MACE-MPA-0 (machine-learned potential) predicts that YNbC₂ (space group R3̄m, no. 166) has a unit cell volume (hexagonal axes) of 160.4 Å³, a number of formula units Z of 3 and a volume per atom of 13.36 Å³.
r2SCAN gives Cs₃Ti₈O₁₆ (space group C2/m, no. 12) a cell volume V of 789.5 Å³, a number of atoms in the cell of 54 and a volume per atom of 14.62 Å³.
r2SCAN+U predicts that LiNiF₄ (space group Cmc2₁, no. 36) has a conventional cell volume (Z = 4) of 268.6 Å³ and a volume per atom of 11.19 Å³.
r2SCAN predicts that Ba₂Ag₁₂In₇ (space group P6̄, no. 174) has a volume of the unit cell of 471.7 Å³ and a number of atoms in the cell of 21.
r2SCAN+rVV10 predicts that HfTe₅ (space group Cmcm, no. 63) has a cell volume (24 atoms) of 807.1 Å³ and a volume per atom of 33.63 Å³.
MACE-MPA-0 (machine-learned potential) gives pyrite-type PtP₂ a conventional cell volume (12 atoms) of 191.3 Å³.
r2SCAN gives BaFe₂O₄ (space group P6₃, no. 173) a unit-cell volume of 891.5 Å³ and a number of formula units Z of 8.
r2SCAN+rVV10 gives ScGeTe3 (space group P21/m) a unit cell volume (Z = 2) of 298.1 Å³.
r2SCAN gives Ag₁₄AuBi (space group Amm2, no. 38) a unit-cell volume (32 atoms) of 579.5 Å³.
PBEsol gives Cd₅ZnO₆ (space group Amm2, no. 38) a volume of the conventional unit cell (24 atoms) of 348.4 Å³.
r2SCAN predicts that TiNbGeC (space group P63mc) has a unit-cell volume (Z = 2) of 110.2 Å³.
PBEsol predicts that Nb₂Ni₄Al₃Ge₃ (space group I4/mmm, no. 139) has a unit cell volume of 319.2 Å³ and a number of atoms in the cell of 24.
r2SCAN+rVV10 gives HgIBr (space group Pmn2₁, no. 31) a unit-cell volume (12 atoms) of 427.0 Å³.
r2SCAN+D3(BJ) gives Li₂CdTiO₄ (space group I4̄, no. 82) a conventional cell volume of 191.5 Å³ and a number of formula units Z of 2.
MEAM (force field) gives Li₅Mg (space group P6̄2m, no. 189) a unit cell volume (Z = 1) of 122.7 Å³.
r2SCAN predicts that KCdAs₃O₆ (space group P3, no. 143) has a cell volume (Z = 1) of 189.2 Å³.
PBE gives Zn₂GaSi (space group Fm3̄m, no. 225) a unit-cell volume (Z = 4) of 268.4 Å³.
BEEF-vdW gives Y4BiP2Se (space group P2/m) a cell volume of 203.0 Å³, a number of atoms in the cell of 8 and a volume per atom of 25.37 Å³.
PET-OMat-S (machine-learned potential) gives ordered Al₀.₅In₀.₅P (space group Pmn2₁, no. 31) a conventional cell volume (8 atoms) of 187.4 Å³.
r2SCAN predicts that KLaS₂ (space group R3̄m, no. 166) has a unit cell volume (hexagonal axes, 12 atoms) of 350.0 Å³.
r2SCAN+rVV10 predicts that YVI₆ (space group R3̄, no. 148) has a volume of the conventional unit cell (hexagonal axes) of 874.1 Å³, a number of atoms in the cell of 24 and a volume per atom of 36.42 Å³.
LDA predicts that BaGa₂Se₂Te₂ (space group Cccm, no. 66) has a cell volume V of 848.5 Å³ and a number of atoms in the cell of 28.
PET-OMat-S (machine-learned potential) predicts that HfTiVN₃ (space group I4mm, no. 107) has a volume of the conventional unit cell (12 atoms) of 122.8 Å³ and a volume per atom of 10.24 Å³.
PBEsol predicts that ordered Ba₀.₅Ca₀.₅ZrO₃ (space group Imm2, no. 44) has a volume of the unit cell (20 atoms) of 275.6 Å³.
PBEsol predicts that Hf4CuZn3 (space group P4/mmm) has a unit cell volume (8 atoms) of 136.4 Å³ and a volume per atom of 17.05 Å³.
PET-OMat-S (machine-learned potential) gives BaAu5 (space group P6/mmm) a conventional cell volume of 138.0 Å³ and a number of atoms in the cell of 6.
PBEsol predicts that CsPbIBr2 (space group Pmn21) has a unit-cell volume of 787.2 Å³, a number of formula units Z of 4 and a volume per atom of 39.36 Å³.
r2SCAN+rVV10 predicts that Na₅InC₁₂(BH₄)₂ (space group P2₁/m, no. 11) has a volume of the conventional unit cell (56 atoms) of 649.0 Å³.
r2SCAN gives AgNbS₃ (space group Cmcm, no. 63) a unit cell volume of 373.6 Å³ and a number of atoms in the cell of 20.
r2SCAN gives La₃Ir₂Zn₄ (space group C2/m, no. 12) a unit-cell volume (18 atoms) of 398.7 Å³.
r2SCAN gives ZrNi4B (space group P6/mmm) a cell volume of 137.6 Å³ and a number of atoms in the cell of 12.
r2SCAN gives Zr₂Ga (space group I4/mcm, no. 140) a volume of the conventional unit cell (12 atoms) of 244.2 Å³.